Calculated properties

According to r²SCAN, ScTi2B2N2 (space group No. 194) (spin-orbit: if heavy) has a r2SCAN resistivity of a square wire of width 8 nm at 300 K, including any spin-orbit correction of 46.8 μΩ·cm.

According to r²SCAN, YMgAlS4 (space group No. 74) has a low-frequency dielectric constant of 11.8.

At the r2SCAN+rVV10 level, a film of ScAl3N4(010) on Ti(10-11), which rearranged (remark: an idealized interface; this method failed its lab check) shows an inverse areal capacitance of the interface with ions free to relax of -1.3 m²/F and an extra SiO₂-equivalent thickness with electronic and lattice screening of -0.5 angstrom.

At the PET-OMat-S (machine-learned potential) level, Rb2Li2HfTe4 (space group No. 12) shows a formation energy per atom of -1.01 eV per atom.

According to HSE, C15H15NO (space group No. 4) has a calculated min. direct gap of 5.37 eV and a calculated SOC-corrected band gap of 5.27 eV.

According to r2SCAN with spin–orbit coupling, K2Pb2USe6 (space group No. 12) has a r2SCAN band gap with spin-orbit coupling of 0.66 eV.

According to GGA-PBEsol, a neutral Mg-on-Ag antisite in CsMgAgS2 (space group Cmme) (30-atom cell, from the pure elements) has a formation energy E_f of 0.36 eV.

At the r2SCAN+U level, AgFeO2 (space group No. 15) shows a stiffness coefficient c44 of 52.9 GPa, a stiffness coefficient c55 of 41.3 GPa, a stiffness coefficient c66 of 24.3 GPa, a stiffness coefficient c15 of 47.4 GPa, a stiffness coefficient c25 of 8.1 GPa and a stiffness coefficient c35 of -37.8 GPa.

At the r2SCAN+rVV10 level, Co2Ni2PtAl5 (space group P2/m) shows an electronic DOS in a window of about ±0.2 eV centered on the Fermi energy of 0.523 states/eV per atom.

According to r²SCAN, Ti2Ni2SnSb (space group No. 160) has a real part of the dielectric function at 633 nm of 20 and an optical dielectric constant (imaginary part, 633 nm) of 20.

At the r2SCAN+rVV10 level, Cr(110) on HfSiO4(100) (zircon structure) (remark: this method failed a lab check: a work of adhesion's change between two substrates) shows a contact angle (CA) of 123 °.

According to r²SCAN, Y3Ir2Au (space group No. 123) has a width of the hyperbolic region of 0.00 eV and a mean imaginary part of the interband dielectric function from 800 to 2500 nm of 32.

At the LDA level, AlGaAsSb (space group No. 9) shows a volume per atom of 25.0 Å3/atom.

According to r²SCAN, Mg2IrAl3 (space group No. 194) has a stiffness coefficient c11 of 173 GPa, a stiffness coefficient c12 of 70.3 GPa, a stiffness coefficient c13 of 64.4 GPa, a stiffness coefficient c33 of 236 GPa and a stiffness coefficient c44 of 63.8 GPa.

According to r2SCAN+U, NiCoMnF6 (space group No. 102) has a formation energy per atom of -2.54 eV per atom.

At the r2SCAN with HSE06 band edges level, O vacancy in BaTi4O9 (space group Pmmn) (site 4e at 0.25 0.6 0.94, in the growth that favours it most) (remark: further charges may be stable) shows a defect formation energy at mid-gap of -1.29 eV.